MnAg3 (space group Pm-3m) / DFT (r2SCAN) (remark: not the ground state) / crystallographic density D_x 9.179 g cm⁻³ / average nearest-neighbor distance 2.893 Å / a-axis lattice constant 4.091 Å / Ag-site bond length averaged over the 12 nearest neighbours 2.893 Å
Ta3VW4 (space group P4/mmm) / DFT (r2SCAN) / modulus of elasticity in shear 65.8 GPa / modulus of elasticity 182 GPa / Poisson ratio (ν) 0.38 / crystallographic density D_x 17 g cm⁻³ / K 256 GPa / universal elastic anisotropy index 0.28